With r2SCAN+U, we obtain for Ca2CrVO7 (#8) a rate of change of the band gap with pressure of -5.0 meV/GPa, a calculated ∂E_g/∂(ln V) of 0.38 eV, a calculated direct-gap volume deformation potential a_V of 0.17 eV, a d ln M/d ln V of 0.18 and an inverse volume compressibility of 77.1 GPa.
With r2SCAN+SOC, we obtain for electron transport in Zn4SeS3 (#160) a (PF/τ)_max (300 K) of 1.7 ×10¹⁰ W/(m K² s), a (PF/τ)_max (600 K) of 4.7 ×10¹⁰ W/(m K² s) and a (PF/τ)_max (900 K) of 8.4 ×10¹⁰ W/(m K² s).
With r2SCAN+U, we obtain for InAlVF6 (#149) an n-type DOS effective mass of 1.5 m0, a N_c at 300 K of 4.6e+19 cm^-3, an energy separation to the next conduction band of the same spin of 1.27 eV, an energy separation to the opposite-spin conduction band minimum of 0.04 eV, an effective mass of a hole (m*_h) of 31 m0 and a hole density-of-states effective mass of 15 m0.
With DFT-r2SCAN, we obtain for Ba2MoO5 (#33) a bulk elastic modulus of 68 GPa.
Calculations on FeRh2S4 (P-1) (+2% uniaxial strain along [001], other dimensions held) with DFT-r2SCAN yield a largest on-site spin moment of 3.334 Bohr magnetons, a strain energy per atom of 3.564 meV atom⁻¹ and a uniaxial stress (+ tensile, − compressive) of 3.448 GPa.
With DFT-r2SCAN, we obtain for Ca2MgPd2 (#127) an average Bader charge of Ca of 1.33 e, an average Bader charge of Mg of 1.02 e and an average Bader charge of Pd of -1.84 e.
With r2SCAN+rVV10, we obtain for Ba2Sc2Sb2S (#139) an inverse volume compressibility of 42.0 GPa.
With r2SCAN+rVV10 with HSE06 band edges, we obtain for tetragonal Si3Ge (112) [diamond structure (110)] on top of orthorhombic YScO3 (100) a VBO (Si3Ge − YScO3) of 3.64 eV and a CBO (Si3Ge − YScO3) of -1.83 eV.
With r2SCAN with HSE06 band edges, we obtain for Co on In's site in wolframite-type InVO4 (P2/c) (remark: further charges may be stable) a (2+/3+) defect level below the bottom of the conduction band of 2.34 eV, a (+/2+) defect level above the top of the valence band of 0.80 eV, a (+/2+) defect level below the bottom of the conduction band of 2.24 eV, a (0/+) defect level above the top of the valence band of 1.08 eV and a (0/+) defect level below the bottom of the conduction band of 1.96 eV.
Calculations on CaLa2CBi (#123) with r2SCAN+rVV10 yield a La quadrupolar coupling constant C_Q (absolute value) of 196 MHz, a frequency of the uppermost La NQR line of 42.0 MHz, a carbon electric field gradient (V_zz) of 1.23 ×10²¹ V/m², an EFG asymmetry parameter η at the C site of 0.00, a bismuth electric field gradient (V_zz) of -10.5 ×10²¹ V/m² and an EFG asymmetry parameter η at the Bi site of 0.00.
With DFT-r2SCAN, we obtain for melilite-type Eu2Be2SiO7 a m_e* (∥ ab) of 9.2 m0 and an electron m* (∥ c) of 42 m0.
With r2SCANh, we obtain for Cs2PbBr6 (#225) (using the Cs2TiBr6 cell parameters) a calculated lowest direct band-gap energy E_dir of 1.101 eV.
With HSE06+D3(BJ), we obtain for Pt2S3Te (#156) (ε_biax = +1.5% in the (0001) plane) a wavenumber of the lowest-lying optical phonon at the Brillouin zone centre (negative if imaginary) of 52.18 cm-1.
Calculations on KAsSeO6 (#149) with DFT-HSE06 yield a calculated smallest direct gap of 5.05 eV and a calculated band gap with SOC of 4.84 eV.
Calculations on Be on B's site in H-LaBO3 (P21/m) with r2SCAN with HSE06 band edges yield a (-/0) defect level above the top of the valence band of 1.02 eV and a (-/0) defect level below the bottom of the conduction band of 5.23 eV.
With DFT-r2SCAN, we obtain for Ti2PbC MAX phase a ρλ product along the least favorable axis of 40.3 ×10⁻¹⁶ Ω m².
With DFT-r2SCAN, we obtain for YPdZn4 (#63) a ρλ product along the least favorable axis of 16.5 ×10⁻¹⁶ Ω m².
Calculations on Ca4ZnSn2 (#166) with DFT-HSE06 yield a calculated bandgap energy of 0.00 eV.
Calculations on HgGa4Sb4Te (#160) (temperature: 600 K) with r2SCAN+rVV10 yield a phonon thermal conductivity (κ_ph) of 1.4 W/mK, a phonon thermal conductivity of the isotopically pure crystal of 1.4 W/mK, a lattice thermal conductivity at a crystallite size of 100 nm of 1.2 W/mK, a lattice thermal diffusivity (D_lat) of 0.98 mm²/s, a volumetric heat capacity at constant volume of 1.39 MJ/(m³ K) and a heat-capacity-weighted phonon–phonon linewidth in per cent of frequency of 7.1.
With DFT-HSE06, we obtain for PbSe2 (Pa-3) a calculated bandgap energy of 0.92 eV.
With DFT-HSE06, we obtain for a Cr dopant on a Nb site (CrNb) in Sr2InNbO6 (#14) (remark: further charges may be stable) a (0/+) defect level above the top of the valence band of 0.84 eV, a (0/+) defect level below the bottom of the conduction band of 4.43 eV, a (-/0) defect level above the top of the valence band of 1.48 eV, a (-/0) defect level below the bottom of the conduction band of 3.80 eV, a (2-/-) defect level above the top of the valence band of 2.52 eV and a (2-/-) defect level below the bottom of the conduction band of 2.76 eV.
Calculations on NiGa5 (#140) with DFT-r2SCAN yield a √⟨u_c²⟩ of Ni at 298 K of 0.082 Å, an rms displacement of Ni perpendicular to c at 298 K of 0.085 Å, a √⟨u_c²⟩ of Ga at 298 K of 0.101 Å and an rms displacement of Ga perpendicular to c at 298 K of 0.109 Å.
Calculations on RbAuZrS3 (#11) with r2SCAN+rVV10 yield an occupation n_4p per Rb atom of 6.0, a centre of gravity of the occupied Rb 4p states with respect to the top of the valence band of -11.32 eV, an occupation n_5d per Au atom of 9.5, a centre of gravity of the occupied Au 5d states with respect to the top of the valence band of -4.50 eV, an occupation n_4d per Zr atom of 2.6 and an occupation n_3p per S atom of 4.8.
Calculations on CaDyCuTe3 (#11) with r2SCAN+rVV10 yield an n-type DOS effective mass of 0.75 m0, a N_c at 300 K of 1.6e+19 cm^-3, a CB1–CB2 separation of 0.38 eV, an effective mass of a hole (m*_h) of 0.59 m0, a hole density-of-states effective mass of 1.2 m0 and a N_v at 300 K of 3.3e+19 cm^-3.
With DFT-HSE06, we obtain for IrNiP (P4/nmm) a calculated bandgap energy of 0.00 eV.
With DFT-r2SCAN, we obtain for In4Ga (P4/nbm) a formation energy of 0.01 eV/atom.
Calculations on Sc4RuCo (#123) ((001) biaxial strain, ε_∥ = +1.5%, ε_⊥ = 0) with DFT-r2SCAN yield a magnetization M of 0.17 μ_B/atom.
Calculations on electrons in Ca2ScSbO6 (P21/c) with HSE06+SOC yield a peak τ-scaled power factor σS²/τ at 300 K under the constraint abs(S) ≥ 100 μV K⁻¹ of 8.3 ×10¹⁰ W/(m K² s).
With CAM-B3LYP, we obtain for MgZrIrAl (#216) (using the MgZrIrIn cell parameters) a wavenumber of the lowest-lying optical phonon at the Brillouin zone centre (negative if imaginary) of 120.8 cm-1.
Calculations on Fe2AlB2 (#127) with DFT-r2SCAN yield a shortest B–B distance of 1.76 Å, a distance between the nearest iron and boron atoms of 2.16 Å and a distance between the nearest aluminum and boron atoms of 2.24 Å.
Calculations on LaRh2Ga (R-3m) with DFT-r2SCAN yield an average volume of lanthanum atoms by Bader partitioning of 21.5 Å³, an average volume of rhodium atoms by Bader partitioning of 20.8 Å³ and an average volume of gallium atoms by Bader partitioning of 15.4 Å³.
With GFN1-xTB (tight binding), we obtain for GaAl5P6 (#115) a volume per atom of 21.6 Å^3/atom.